Simulation summary

According to r2SCAN+U, MoInMgF6 (space group No. 163) has an opposite-spin valence band edge below the VBM of 0.42 eV and a fully spin-polarised energy range at the bottom of the conduction band of 0.17 eV.

According to GGA-PBEsol, Co3Mo3Pt2 (space group Pmm2) has a net spin moment of 0.25 μB per atom.

According to r2SCAN+U shifted to the HSE06 gap, VZnCsP6O18 (space group No. 1) has a refractive index at 589 nm for light polarized at 49° to b of 1.55, a principal index of refraction at λ = 589 nm with vibration direction 43° from c of 1.56 and a refractive index n at 44° from [100] (λ = 589 nm) of 1.59.

At the r2SCAN+rVV10 level, Ba3MgUS6 (space group R-3c) shows a main component V_zz of the EFG tensor at Ba of 4.98 ×10²¹ V/m², an electric field gradient asymmetry η at the barium nucleus of 0.35, a Ba quadrupolar coupling magnitude of 28.4 MHz, a highest Ba NQR frequency of 14.5 MHz, a main component V_zz of the EFG tensor at Mg of -0.47 ×10²¹ V/m² and an electric field gradient asymmetry η at the magnesium nucleus of 0.00.

At the r2SCAN+D3(BJ) level, GaAl5In2Te2Se2S4 (space group No. 8) shows a volume of 25.7 Å³/atom.

At the r2SCAN, for the best-conducting or the mean polarisation level, CaLu4Hf3N8 (space group R-3m) shows a ħω_p of the lowest plasmon (most conductive polarisation or polarisation average) of 1.88 eV.

According to HSE, the carbon-hydrogen pair (C_Si–H_i) in zinc-blende SiGe (space group No. 216) (ordered alloy phase) (remark: C_Si–H_i(-1) can rearrange into a lower defect; C_Si–H_i can rearrange into a lower defect; C_Si(0) can rearrange into a lower defect) has an E_bind (C_Si (q = 0) + H_i (q = -1) -> (C_Si-H_i) (q = -1), positive means attraction) of 0.82 eV.

At the r²SCAN level, Y3Os (space group Pnma) shows a plasma frequency of 1.93 eV, a root-mean-square Fermi velocity of 2.35 ×10⁵ m/s, an interconnect figure of merit ρλ of 33.4 ×10⁻¹⁶ Ω m², a minimum plasma energy ħω_p of 1.90 eV, a maximum plasma frequency of 1.95 eV and an electrical resistivity times electron mean free path (ρ·λ) for transport along the best axis of 31.1 ×10⁻¹⁶ Ω m².

At the a model fitted to full electron-phonon transport (PBEsol, on bands fitted to HSE06's, with spin-orbit coupling) level, cubic aluminum nitride (space group No. 216) (remark: not converged) shows a peak directionally averaged thermoelectric power factor for holes, predicted by a model fit to full matrix elements of 58 μW/(cm K²).

According to r2SCAN+rVV10, C7H8N4S (space group No. 4) has a computed VBM–CBM gap of 2.73 eV.

According to r2SCAN with HSE06 band edges, a substitutional carbon impurity at the nitrogen site (C_N) in SrNH (strontium imide) (space group No. 62) (Δμ at the growth limit of lowest defect ΔH_f) has a defect formation energy of the +2 charge state for E_F at the valence band edge of 0.73 eV, a defect formation energy of the 0 charge state for E_F at the valence band edge of 3.28 eV and a defect formation energy of the -1 charge state for E_F at the valence band edge of 5.00 eV.

At the HSE level, Hf on Ge's site next to Y on Ge's site in alpha-quartz GeO2 (space group P3121) (remark: the host may rearrange around Hf_Ge–Y_Ge(+2); Y_Ge can rearrange into a lower defect; the host may rearrange around Y_Ge(+2); a lower state of Y_Ge(+2) may be missing) shows an E_bind (Hf_Ge (q = 0) + Y_Ge (q = +2) -> (Hf_Ge-Y_Ge) (q = +2), positive means attraction) of 0.44 eV.